1. Be2Pt3Sr [P6/mmm]: PBEsol unit-cell volume (6 atoms) 91.74 Å³
2. IrCo3 [P6_3/mmc]: r2SCAN unit-cell volume (8 atoms) 94.24 Å³
3. CdSnTe2 [R-3m]: MACE-MPA-0 (machine-learned potential) unit-cell volume (hexagonal axes) 368.7 Å³, number of atoms in the cell 12, volume per atom 30.72 Å³
4. AlInCu2O4 [P-3m1]: SevenNet-l3i5 (machine-learned potential) unit-cell volume 97.20 Å³, number of formula units Z 1
5. AlLiTe2 [P-3m1]: r2SCAN+D3(BJ) unit-cell volume (4 atoms) 94.95 Å³
6. Be3MgRbF9 [R3]: r2SCAN unit-cell volume (hexagonal axes) 620.3 Å³, number of formula units Z 3
7. Zn3Hg3Cd2Te8 [P3m1]: r2SCAN+rVV10 unit-cell volume 514.6 Å³, number of formula units Z 1
8. Ga2InSb3 [C222_1]: MACE-MPA-0 (machine-learned potential) unit-cell volume (Z = 4) 762.8 Å³
9. KCu4Sb2 [R-3m]: r2SCAN+rVV10 unit-cell volume (hexagonal axes, Z = 3) 424.8 Å³
10. Zn5S2SeTe2 [R3m]: PBEsol unit-cell volume (hexagonal axes) 696.1 Å³, number of atoms in the cell 30
11. TiRhCoZn [F-43m]: r2SCAN unit-cell volume (16 atoms) 206.6 Å³, volume per atom 12.91 Å³
12. 1T-HfS2: r2SCAN+rVV10 unit-cell volume (Z = 1) 67.11 Å³, volume per atom 22.37 Å³